Ta3C2 in R-3c by PET-OMAD-S (machine-learned potential) => unit-cell volume (hexagonal axes) 377.7 Å³, number of formula units Z 6
NiSn in No. 12 by r2SCAN => unit-cell volume 261.9 Å³, number of formula units Z 8
Sr2HfPbO6 in No. 25 by MACE-MPA-0 (machine-learned potential) => unit-cell volume 150.8 Å³, number of atoms in the cell 10
La3NiPt2Zn3 in No. 189 by r2SCAN => unit-cell volume (9 atoms) 190.8 Å³
indium niobate (InNbO4) in No. 13 by PBEsol, at 300 K with vibrations, on the crystal relaxed again in that => unit-cell volume (12 atoms) 145.7 Å³
X2-Y2SiO5 in C2/c by PBE => unit-cell volume 881.3 Å³, number of formula units Z 8
La2Pt3AuAl4 in No. 115 by r2SCAN => unit-cell volume (Z = 1) 198.6 Å³
barium tungstate (BaWO4) in No. 141 by r2SCAN => unit-cell volume (24 atoms) 464.0 Å³, volume per atom 19.33 Å³
Ag5NiSn2 in Pmm2 by PET-MAD-S 1.6 (machine-learned potential) => unit-cell volume 142.5 Å³, number of atoms in the cell 8
MgPd2Ga in Fm-3m by CHGNet 0.3.0 (machine-learned potential) => unit-cell volume (16 atoms) 245.5 Å³
Ag5SbS4 in No. 36 by r2SCAN+rVV10 => unit-cell volume (Z = 4) 822.4 Å³, volume per atom 20.56 Å³
TeSe in Fm-3m by PBEsol => unit-cell volume 208.8 Å³, number of formula units Z 4
Cs2NaInH6 in Fm-3m by r2SCANh => unit-cell volume 691.2 Å³, number of formula units Z 4, volume per atom 17.28 Å³
FeSi-type osmium monosilicide in No. 198 by r2SCAN+D4 => unit-cell volume (8 atoms) 106.8 Å³
ruthenium diselenide (RuSe2) in No. 136 by r2SCAN => unit-cell volume 121.9 Å³, number of atoms in the cell 6
NbPt2 in No. 71 by HSE06 => unit-cell volume 93.80 Å³, number of atoms in the cell 6